Calculated properties

MgMo2O7 in P21/c | r2SCAN meta-GGA | conventional cell volume (Z = 4) 633.2 Å³
LaFeTeO6 in P-31c | HSE06 hybrid DFT | unit cell volume (Z = 2) 243.4 Å³